{"compound": "Mn3Ga2Al2(100)", "space_group": "C2/m, No. 12", "system": "thickness t = 4.0 Å", "method": "HSE", "remark": "doubtful: it includes the strain energy of another functional's geometry", "surface energy [J/m²]": 1.2}
{"compound": "HfTeHBr", "space_group": "R3m, No. 160", "method": "DD-RSH-CAM", "theoretical band gap [eV]": 2.3}
{"compound": "Au2AgSn", "space_group": "P4/mmm, No. 123", "method": "GGA-PBEsol", "remark": "without LO-TO splitting", "top optical phonon [cm⁻¹]": 155}
{"compound": "Zr2AgIn", "space_group": "Cmmm, No. 65", "method": "PET-MAD-S 1.6 (machine-learned potential)", "volume [Å³ per atom]": 21}